Calculated properties

orthorhombic indium(II) selenide (space group Pnnm) | PBEsol | volume of the unit cell: 204.1 Å³ | number of atoms in the cell: 8 | volume per atom: 25.51 Å³
orthorhombic WNbSi₂ (space group Pmc2₁) | PBEsol | volume of the unit cell (8 atoms): 116.8 Å³
rhombohedral Dy₂Ir₃Al (space group R-3m) | r2SCAN | volume of the unit cell (hexagonal axes): 318.4 Å³ | number of atoms in the cell: 18
monoclinic NaPbInCl₄ (space group P2₁/m) | r2SCAN+rVV10 | volume of the unit cell (Z = 2): 401.0 Å³
tetragonal Ba₂Cu₃NiP₈ (space group P-4m2) | PBEsol | volume of the unit cell: 253.4 Å³ | number of atoms in the cell: 14
rhombohedral Ca₄V₃O₇ (space group R-3) | r2SCAN+U | volume of the unit cell (hexagonal axes, Z = 6): 1000 Å³
zircon-type ScVO4 (space group I41/amd) | r2SCAN+D3(BJ)-ATM | volume of the unit cell: 279.5 Å³ | number of formula units Z: 4
triclinic CuNb₂S₆ (space group P-1) | optPBE-vdW | volume of the unit cell: 199.7 Å³ | number of formula units Z: 1 | volume per atom: 22.19 Å³